Calculations on the Cr₃B₂(201) surface (P4/mbm, No. 127) (top layer B, then Cr) with DFT-r2SCAN yield a surface energy γ of 2.97 J/m².
Calculations on Mg₂RhAlIn₂ (C2/m, No. 12) with DFT-HSE06 yield a DOS within ~0.4 eV of EF of 0.296 states/eV per atom and a highest zone-center phonon frequency of the computed cell of 348.2 cm^-1.
With G0W0 with the Wannier-Mott model (from r2SCAN), we obtain for CaGeSe₂ (Pm, No. 6) (remark: with the binding by the Wannier-Mott model) a calculated G0W0+BSE optical gap of 1.23 eV and an energy of the lowest-lying direct excitonic state at the G₀W₀+BSE level of 1.23 eV.
With HISS, we obtain for Zr2Sn (P63/mmc) a minimum optical phonon frequency ω_min at the Γ point (imaginary modes negative) of 92.04 cm^-1.
Calculations on Mn₂FeSn₃ (Cmmm, No. 65) with DFT-r2SCAN yield a total magnetic moment per atom of 0.00 μB/atom.
With DFT-r2SCAN, we obtain for Sr₃MoO₆ (P1, No. 1) an electron occupation of the 4d subshell per molybdenum atom of 3.3, an occupied Mo 4d band center relative to the valence band maximum of -3.97 eV, an electron occupation of the 2p subshell per oxygen atom of 5.1 and an occupied O 2p band center relative to the valence band maximum of -1.76 eV.
With DFT-HSE06, we obtain for Cs₂NaCdAs₂ (Ibam, No. 72) a maximum absolute local magnetic moment on As (atomic-sphere integration) of 0.27 μB.
With DFT-r2SCAN, we obtain for La₃RhIrPdSn₃ (P6̄, No. 174) a wavelength of the reflectance dip of 700 nm and a reflectance R(λ_dip) of 49 %.
Calculations on YCr₂Si₂ (I4/mmm, No. 139) (j: 0.73, double counting: fixed, bands: r2scan, kelvin: 600) with r2SCAN+DMFT at 600 K with J = 0.73 eV and a fixed double counting yield a magnetic-ion character at the poorer band edge in DMFT, set to 0 if gapless or if a wide band determines the gap of 0.00 %.
With DFT-r2SCAN, we obtain for RbNiU2S4 (Cmcm) a calculated Eg^SOC of 0.00 eV.
With DFT-r2SCAN, we obtain for Zn₂SiO₅ (Imm2, No. 44) (remark: signs depend on the cell's orientation) an ionic Pockels coefficient r13 of 0.37 pm/V, an ionic Pockels coefficient r42 of -0.14 pm/V, an ionic Pockels coefficient r33 of 0.18 pm/V, an ionic Pockels coefficient r51 of -0.50 pm/V and an ionic Pockels coefficient r23 of 0.31 pm/V.
Calculations on SrLa₄Sb₅ (Immm, No. 71) with r2SCAN+rVV10 yield a principal EFG component Vzz at the Sr site of -1.79 ×10²¹ V/m², an asymmetry parameter of the electric field gradient at Sr of 0.46, a magnitude of e²qQ/h at the Sr site of 13.2 MHz and a highest-frequency Sr NQR line of 2.16 MHz.